{"compound": "hexagonal ZrPt3Al2", "space_group": "P63/mmc", "method": "r²SCAN", "first-neighbor distance r(Pt–Al) [Å]": 2.56, "first-neighbor distance r(Zr–Pt) [Å]": 2.86}
{"compound": "Y4SeS2", "space_group": "R-3m", "system": "P substituting for S, 1 in 8", "method": "BEEF-vdW", "N(E) within ~0.4 eV of EF [states/eV per atom]": 0.603}
{"compound": "tetragonal Sr2CaPt2", "space_group": "P4/mbm", "method": "r²SCAN", "unscreened free-carrier plasma energy ħω_p [eV]": 1.59, "minimum principal-axis bare plasma energy ħω_p,min [eV]": 1.50, "lowest plasmon excitation energy [eV]": 7.56, "percentage of solar radiation absorbed by an opaque slab [%]": 50, "visible light transmission (VLT) through a 10 nm film [%]": 34, "energy width ΔE of the hyperbolic window [eV]": 0.00}
{"compound": "orthorhombic MoPt2GeSi2", "space_group": "Pmc21", "method": "r²SCAN", "electronic density of states N(EF) with SO coupling [per eV per atom]": 0.19}
{"compound": "monoclinic Cu2HgSiTe3Se", "space_group": "Cm", "system": "hole transport", "method": "HSE06 + SOC", "max. power factor/τ (Seebeck magnitude ≥ 100 μV/K, T = 300 K) [×10¹⁰ W/(m K² s)]": 3.3, "max. power factor/τ (Seebeck magnitude ≥ 100 μV/K, T = 600 K) [×10¹⁰ W/(m K² s)]": 19}
{"compound": "tetragonal LaYAl2O6", "space_group": "P4/mmm", "method": "vdW-DF-cx", "remark": "doubtful", "directionally averaged hole effective mass (harmonic mean) [m₀]": 0.850}
{"compound": "trigonal GeO2 (10-11) grown on B (11-20)", "method": "r2SCAN+rVV10", "shortest interatomic distance across the interface [Å]": 1.42}
{"compound": "orthorhombic SrPdZn2In", "space_group": "Imm2", "method": "r²SCAN", "first-neighbor distance r(Pd–Zn) [Å]": 2.53, "first-neighbor distance r(Pd–In) [Å]": 2.68, "first-neighbor distance r(Sr–Zn) [Å]": 3.35}